Simulation summary

formula & space group & system & functional & remark & result \\
\hline
Mg2ZnO3 & Cmc21 & interstitial O & r²SCAN with HSE06 band edges & further charges may be stable & transition level below conduction band (+1/0) 3.64 eV \\
Ca2GeSiN4 & I-4 & Al on Ge's site & r²SCAN with HSE06 band edges & - & transition level below conduction band (+3/+2) 5.00 eV; transition level above valence band (0/-1) 0.89 eV; transition level below conduction band (0/-1) 4.12 eV \\
black elemental phosphorus & - & interstitial copper & HSE & further charges may be stable & transition level below conduction band (+1/0) 0.02 eV \\
Ge3N4 & P31c & interstitial N & r²SCAN with HSE06 band edges & further charges may be stable & transition level below conduction band (+3/+1) 2.89 eV; transition level above valence band (+1/-1) 2.49 eV; transition level below conduction band (+1/-1) 1.31 eV; transition level above valence band (-1/-3) 3.15 eV \\